We ran DFT (r2SCAN) on H-phase Ti2CS and found that its shear modulus is 141 GPa and its Young's modulus is 339 GPa. In the lab, it shows a shear modulus of 125 GPa (211 MAX phase) and a Young's modulus of 293 GPa (polycrystal, sound velocity).

When Sc2Ti2O7 in #227 is calculated with DFT (r2SCAN), the density is 4.20 g/cm³ and the cohesive energy is 6.88 eV/atom.

We ran DFT (r2SCAN) on orthorhombic calcium hafnate and found that its electron mass (along b) is 0.71 m_e, its electron mass (along a) is 1.0 m_e and its electron mass (along c) is 1.3 m_e.

When ErAl3Ge3 in R-3 is calculated with hybrid DFT (HSE06) (remark: 4f moments left out), the net moment is 0.00 μB per atom.

When Mn2VAl in #225 is calculated with DFT (r2SCAN), the states at the Fermi level per eV per atom of its element (Mn 3d) is 0.33, the states at the Fermi level per eV per atom of its element (V 3d) is 0.42 and the states at the Fermi level per eV per atom of its element (Al 3p) is 0.28.

When Cr3Al4(103) in #139 (terminated by Al over Al and, on the other side, terminated by Al over Cr) is calculated with DFT (r2SCAN), the mean surface energy is 1.91 J/m² and the mean tensile surface stress averaged over directions is 0.9 N/m.

We ran DFT (r2SCAN) on CaYPt2P2 in #164 and found that its electrons per atom (filled shells, Y 4d) is 2.0, its band centre from the Fermi level (filled shells, Y 4d) is -3.28 eV, its electrons per atom (filled shells, Pt 5d) is 9.1, its band centre from the Fermi level (filled shells, Pt 5d) is -3.81 eV, its electrons per atom (filled shells, P 3p) is 4.0 and its band centre from the Fermi level (filled shells, P 3p) is -3.86 eV.

When NaYI4 in #10 is calculated with r2SCAN+rVV10, the electrons per atom (filled shells, Y 4d) is 1.8, the electrons per atom (filled shells, I 5p) is 5.4 and the band centre from the valence band top (filled shells, I 5p) is -1.39 eV.

When MnH10C8O12 in #2 is calculated with r2SCAN+U+rVV10, the site moments (Mn) is 4.27 μB.

We ran r2SCAN+rVV10 on a self-trapped hole in SrBi2O4 in C2/m and found that its trapping energy is 0.41 eV, its level above valence band is 1.19 eV, its distortion energy is 0.78 eV and its hopping barrier is 0.18 eV.

We ran rVV10 on As4Se5 in P21/m (at 6 GPa) and found that its volume is 23.7 Å³ per atom.

We ran r2SCAN+rVV10 on Ca3InSb3 in Pnma and found that its nearest neighbours (In–Sb) is 2.85 Å and its nearest neighbours (Ca–Sb) is 3.12 Å.

When In2BiSb in #122 is calculated with r2SCAN+rVV10, the calculated band gap with spin-orbit coupling is 0.00 eV.

When TlPrIn2I6 in R3 is calculated with r2SCAN+rVV10 shifted to the HSE06 gap (remark: 4f levels left out), the onset of direct absorption at 1 per μm is 3.04 eV, the calculated onset above band gap is 0.16 eV, the onset of direct absorption at 10 per μm is 3.14 eV, the direct absorption at 589 nm is 0.00 per μm and the efficiency of an ideal solar cell 0.5 μm thick by direct absorption is 3.8 %.

When NbMoRhAl in #99 is calculated with DFT-PBEsol, the volume is 15.2 Å³ per atom.

When CrGa in #221 is calculated with HSEsol, the net moment is 0.00 μB per atom.

When double perovskite Sr2LaBiO6 (at 300 K) is calculated with DFT (r2SCAN), the lattice thermal conductivity (a) is 2.0 W/(m K), the lattice thermal conductivity (b) is 1.9 W/(m K) and the lattice thermal conductivity (c) is 1.9 W/(m K).

When MgCuZn in #74 is calculated with DFT (r2SCAN), the volume is 14.8 Å³ per atom.

We ran DFT (r2SCAN) on FePdAu2 in #123 and found that its plasma frequency is 6.04 eV, its rms Fermi velocity is 7.01 ×10⁵ m/s, its resistivity times mean free path is 10.8 ×10⁻¹⁶ Ω m², its lowest plasma frequency is 5.77 eV, its highest plasma frequency is 6.17 eV and its resistivity times mean free path along best axis is 9.59 ×10⁻¹⁶ Ω m².

When Ge2SnS2Te in #8 is calculated with PET-OMAD-S (machine-learned potential), the highest zone-centre vibration of the computed cell is 236.7 cm⁻¹.

When Sr2Ni2Cu15 in #166 is calculated with DFT (r2SCAN), the width of hyperbolic range is 0.00 eV and the mean interband ε2 from 800 to 2500 nm is 40.

We ran DFT (r2SCAN) on CaHf2N3 in #71 and found that its shear modulus is 72.9 GPa, its Young's modulus is 190 GPa, its Poisson ratio is 0.30, its density is 8.65 g/cm³, its hydrostatic bulk modulus is 154 GPa and its universal anisotropy index is 3.9.

When NbCrP in #189 is calculated with DFT-PBEsol, the net moment is 0.05 μB per atom.

We ran DFT (r2SCAN) on Ba3In2O5Cl2 in I4/mmm and found that its static permittivity is 24.2.